With r2SCAN+rVV10, we obtain for ordered Sr0.5Ca0.5Bi2 in Pm, No. 6 an energy above the hull (EAH) of 4 meV/atom, a cohesive energy Ec of 3.07 eV per atom, an electronic density of states at the Fermi level N(EF) of 0.26 per eV per atom, an unrenormalized Sommerfeld coefficient γ0 of 1.83 mJ/(mol K²), a ρ_calc of 8.34 g cm⁻³ and a formation energy per atom including spin-orbit coupling of -0.678 eV per atom.

Calculations on the Sr-Ni compound Sr3Ni in P6322, No. 182 (in the unit cell of Sr3Pt) with PBEsol+DMFT yield a Sommerfeld constant of 1.920 mJ/(mol K²).

With r²SCAN, we obtain for Sr4GeP in P4/mmm an energy above the hull (EAH) of 25 meV/atom, a cohesive energy Ec of 3.24 eV per atom, an electronic density of states at the Fermi level N(EF) of 0.34 per eV per atom, an unrenormalized Sommerfeld coefficient γ0 of 4.80 mJ/(mol K²) and a ρ_calc of 3.65 g cm⁻³.

With r²SCAN, we obtain for Rb2Zn(H2P2O7)2·2H2O in P-1, No. 2 an isochoric molar heat capacity at 50 K of 108 J/(mol K), an isochoric molar heat capacity at 100 K of 208 J/(mol K), an isochoric molar heat capacity at 200 K of 338 J/(mol K), an isochoric molar heat capacity at 298 K of 428 J/(mol K), an isochoric molar heat capacity at 600 K of 589 J/(mol K) and an isochoric molar heat capacity at 1000 K of 670 J/(mol K).

Calculations on the Ba-Ni-Zn compound Ba2Ni5Zn12 in R-3m, No. 166 with r²SCAN yield an energy above the hull (EAH) of 83 meV/atom, a cohesive energy Ec of 2.54 eV per atom, an electronic density of states at the Fermi level N(EF) of 0.51 per eV per atom, an unrenormalized Sommerfeld coefficient γ0 of 23.0 mJ/(mol K²) and a ρ_calc of 7.39 g cm⁻³.

Calculations on holmium manganese gallium silicide (Ho3Mn3Ga2Si) in P-62m, No. 189 with r²SCAN yield an isochoric molar heat capacity at 50 K of 74.7 J/(mol K), an isochoric molar heat capacity at 100 K of 154.8 J/(mol K), an isochoric molar heat capacity at 200 K of 202.5 J/(mol K), an isochoric molar heat capacity at 298 K of 214.2 J/(mol K), an isochoric molar heat capacity at 600 K of 221.4 J/(mol K) and an isochoric molar heat capacity at 1000 K of 223.2 J/(mol K).

With r²SCAN, we obtain for Y2RuGa2 in C2/m an energy above the hull (EAH) of 12 meV/atom, a cohesive energy Ec of 4.70 eV per atom, an electronic density of states at the Fermi level N(EF) of 0.66 per eV per atom, an unrenormalized Sommerfeld coefficient γ0 of 7.75 mJ/(mol K²) and a ρ_calc of 6.60 g cm⁻³.

With PBEsol+DMFT, we obtain for the Mo-Co compound MoCo8 in I4/mmm, No. 139 a Sommerfeld constant of 71.766 mJ/(mol K²).

With r2SCAN+rVV10, we obtain for amorphous Si81Sr19 oxynitride with 56% N (remark: a learned potential made the glass) a vibrational entropy (300 K) of 1.67 k_B per atom and a zero point energy EZP of 99.9 meV/atom.

Calculations on scandium zinc selenide (Sc2ZnSe) in Cmcm, No. 63 with r²SCAN yield an energy above the hull (EAH) of 18 meV/atom, a cohesive energy Ec of 4.12 eV per atom, an electronic density of states at the Fermi level N(EF) of 0.64 per eV per atom, an unrenormalized Sommerfeld coefficient γ0 of 6.04 mJ/(mol K²) and a ρ_calc of 4.90 g cm⁻³.

With r²SCAN, we obtain for LuCuGa2 in Cmcm an energy above the hull (EAH) of 5 meV/atom, a cohesive energy Ec of 4.00 eV per atom, an electronic density of states at the Fermi level N(EF) of 0.35 per eV per atom, an unrenormalized Sommerfeld coefficient γ0 of 3.28 mJ/(mol K²) and a ρ_calc of 9.35 g cm⁻³.

With r2SCAN+rVV10, we obtain for amorphous Ga20Si16Ge14S50 (remark: a learned potential made the glass) a vibrational entropy (300 K) of 3.51 k_B per atom and a zero point energy EZP of 44.3 meV/atom.